| compound | symmetry | functional | result |
|---|---|---|---|
| GaAlB2P4 | Cm | r2SCAN+D3(BJ)-ATM | volume of the unit cell 248.2 Å³; number of atoms in the cell 16; volume per atom 15.51 Å³ |
| Ag3SO4F | P-43m | TM | cell volume (Z = 1) 122.6 Å³ |
| K₂Se (dipotassium selenide) | P6₃/mmc, hexagonal | MACE-MPA-0 (machine-learned potential) | cell volume 196.5 Å³; number of formula units Z 2 |
| In₂AlAs₃ | Imm2, orthorhombic | PET-MAD-S 1.6 (machine-learned potential) | volume of the conventional unit cell 317.0 Å³; number of formula units Z 2 |
| Hf₂ZrNbO₈ | Pmm2, orthorhombic | PBE | unit cell volume (12 atoms) 134.6 Å³ |
| ThOHCl | R3̄m, rhombohedral | SevenNet-0+D3(BJ) (machine-learned potential) | cell volume V (hexagonal axes) 397.2 Å³; number of formula units Z 6; volume per atom 16.55 Å³ |
| PdGa | Pm3̄m, cubic | LAK | cell volume 30.94 Å³; number of atoms in the cell 2; volume per atom 15.47 Å³ |
| CoCu | Pmma | r2SCAN | unit cell volume (Z = 2) 45.01 Å³ |
| VMo₂N₃ | P6̄m2, hexagonal | SevenNet-0 (machine-learned potential) | cell volume V 58.61 Å³; number of formula units Z 1 |
| Nd2ZnAl | Fm-3m | r2SCAN | cell volume (16 atoms) 410.2 Å³ |
| TiTaRu4 | F-43m | MACE-MPA-0 (machine-learned potential) | conventional cell volume (Z = 4) 369.9 Å³; volume per atom 15.41 Å³ |
| Mg₃CdHg₂Zn₂Te₈ | C2, monoclinic | PBEsol+D3(BJ) | unit cell volume 990.3 Å³; number of atoms in the cell 32; volume per atom 30.95 Å³ |
| PoO₂ (polonium(IV) oxide) | Fm3̄m, cubic | PET-MAD-S 1.6 (machine-learned potential) | cell volume 162.7 Å³; number of formula units Z 4 |
| SnC₈Si | Cm, monoclinic | PBEsol | cell volume 162.8 Å³; number of atoms in the cell 20 |
| BeGa₂SnAs₄ | I4̄, tetragonal | r2SCAN | unit cell volume (16 atoms) 361.0 Å³; volume per atom 22.56 Å³ |
| TaNbB₂ | P4/mmm, tetragonal | MS-PBEl | cell volume 48.32 Å³; number of formula units Z 1; volume per atom 12.08 Å³ |
| W3MoTe8 | P-6m2 | rVV10 | unit cell volume (12 atoms) 319.4 Å³ |
| CsRbSnI₆ | P4/nmm, tetragonal | PBEsol | unit cell volume 760.7 Å³; number of formula units Z 2 |
| MgHgSe₂ | P4̄m2, tetragonal | LDA | cell volume 106.9 Å³; number of formula units Z 1 |
| CrRu₂Ir | P4/mmm, tetragonal | r2SCAN | cell volume V (Z = 1) 54.60 Å³ |
| ScTi₃N₄ | R3̄m, rhombohedral | r2SCAN | unit cell volume (hexagonal axes) 237.1 Å³; number of atoms in the cell 24; volume per atom 9.880 Å³ |
| Cs₂SeN₂ | R3̄m, rhombohedral | WC | unit cell volume (hexagonal axes, 15 atoms) 446.2 Å³ |
| ReSi | P213 | PBEsol | unit cell volume (Z = 4) 108.1 Å³ |
| Cu₂GeS₂Se | Imm2, orthorhombic | r2SCAN+rVV10 | unit cell volume 229.0 Å³; number of atoms in the cell 12 |
| Ta₅Ru | P4/mmm, tetragonal | PET-MAD-S 1.6 (machine-learned potential) | unit cell volume (Z = 1) 103.2 Å³ |
| Hf₃Bi₂Sb | Cmcm, orthorhombic | r2SCAN+rVV10 | unit cell volume 568.3 Å³; number of formula units Z 4 |
| Li₂InAlSeS₃ | P1, triclinic | MACE-MPA-0 (machine-learned potential) | cell volume (8 atoms) 180.5 Å³ |
| Fe₄Co₃PtNi₂ | P4mm, tetragonal | MACE-MPA-0 (machine-learned potential) | unit cell volume (Z = 1) 120.6 Å³ |
| Ba₂Ni₂Ga₃Si | Cm, monoclinic | r2SCAN | volume of the conventional unit cell 343.7 Å³; number of formula units Z 2 |
| Cd₂PbSiAs₄ | I4̄2m, tetragonal | PBEsol | cell volume 425.2 Å³; number of atoms in the cell 16 |
| CaYB₈ | Cmmm, orthorhombic | PBE | cell volume V (Z = 4) 411.2 Å³; volume per atom 10.28 Å³ |
| W2MoSi | P42/mmc | r2SCAN | conventional cell volume (8 atoms) 118.0 Å³; volume per atom 14.75 Å³ |